{"compound": "hexagonal Sc-Fe-Co compound Sc2FeCo3(10-10) surface", "space_group": "P63/mmc, no. 194", "system": "8.4 Å slab", "method": "HSE06", "remark": "doubtful", "work function [eV]": 3.30}
{"compound": "ZnCr2SnO6", "space_group": "R3", "system": "119Sn Mössbauer spectrum", "method": "r2SCAN", "δ(Sn) relative to CaSnO3 or SnO2 [mm/s]": 0.32, "QS(Sn) [mm/s]": -0.52, "Vzz at the Sn nucleus [×10²¹ V/m²]": 6.25, "EFG asymmetry parameter η at the Sn site": 0.00}